Calculated properties

formula, symmetry, case, lab value, method, remark, formation enthalpy [eV atom⁻¹]
CrVBO7, P1, no spin, -, r2SCAN+U, -, -2.05
Tl2GeTe3, No. 14, -, -, r2SCAN+rVV10, -, -0.25
AuSbTe, No. 12, -, -, r2SCAN, -, -0.10
Tl3V2Br9, P-3m1, -, -, r2SCAN+U+rVV10, -, -0.98
Yb7Au3, No. 186, -, -, r2SCAN, -, -0.65
NaBiO2, No. 15, -, -, HSE06, -, -1.31
GaAl2BN4, No. 121, -, -, PBEsol, -, -1.10
Ca2YNbO6, R3, -, -, PBEsol, -, -3.18
LaRuSi3, No. 107, -, -, PBE, -, -0.69
lanthanum platinum borocarbide, No. 139, -, -, PET-OMat-S (machine-learned potential), -, -0.68
GdCr4O12, No. 146, -, -, r2SCAN+U, -, -2.08
AcPaO4, No. 166, -, -, r2SCAN+rVV10, -, -4.00
LiSrAsO4, No. 82, -, -, r2SCAN, -, -2.33
beryllium bromide, No. 137, -, BeBr2 (Ibam): formation enthalpy -88.4 kcal/mol (298 K), rev-vdW-DF2, -, -1.01
beta-MoB2, R-3m, -, "MoB2 (hexagonal, P6/mmm): formation enthalpy -96.3 kJ/mol (298 K)", PBE, -, -0.45
Cs2KMnF6, I4/mmm, -, -, PBE, -, -2.72
PbCl2-type stannous chloride, -, -, "formation enthalpy -325.1 kJ/mol, or -1.123 eV/atom (298 K)", optB86b-vdW, -, -1.22
Zr3CN, No. 160, -, -, PBE, doubtful: it includes the strain energy of another functional's geometry, -1.12
cubic lanthanum trihydride, -, -, -, r2SCAN, -, -0.68
Cs3K2NaSb2, No. 31, -, -, PBE, -, -0.40
TlPbSe2, No. 123, -, -, PBEsol, -, -0.38
Ba2PtAg, No. 31, -, -, r2SCAN, -, -0.57
nickel diphosphide, No. 14, -, "NiP2 (C2/c): formation enthalpy -129.3 kJ/mol, or -0.4467 eV/atom (298 K, relative to white phosphorus)", r2SCAN, -, -0.32
TaNbIr6, No. 225, -, -, SCAN, -, -0.76